At the DFT (r2SCAN) level, orthorhombic Al3Cu2Ni (Cmmm) shows a hyperbolic bandwidth of 0.00 eV and an average interband dielectric loss factor ε″ over the 800–2500 nm band of 16.

At the r²SCAN+rVV10 level, monoclinic CrGaTe3 (P21/m) shows a V/N of 29.6 Å^3/atom.

At the DFT (r2SCAN) level, cubic CsH6MnRb2 (Fm-3m) shows an average atomic basin volume of cesium from Bader analysis of 35.3 Å3, an average atomic basin volume of rubidium from Bader analysis of 29.0 Å3, an average atomic basin volume of manganese from Bader analysis of 11.7 Å3 and an average atomic basin volume of hydrogen from Bader analysis of 11.9 Å3.

According to DFT (r2SCAN), tetragonal AuMg4Pt (P4/mmm) has an imaginary dielectric function ε2 (interband only) at 0.5 eV of 22, an imaginary dielectric function ε2 (interband only) at 0.75 eV of 16, an imaginary dielectric function ε2 (interband only) at 1 eV of 19, an imaginary dielectric function ε2 (interband only) at 1.25 eV of 48, an imaginary dielectric function ε2 (interband only) at 1.5 eV of 28 and an imaginary dielectric function ε2 (interband only) at 2 eV of 13.